Calculated properties

With r2SCAN, we obtain for SrRh2Bi2 [P21/m] an electric field gradient (EFG) Vzz at strontium nuclei of -2.33 ×10²¹ V/m², a (Vxx − Vyy)/Vzz at the Sr site of 0.72, a Sr quadrupolar coupling magnitude of 17.2 MHz and a Sr NQR frequency ν_NQR (highest line) of 2.74 MHz.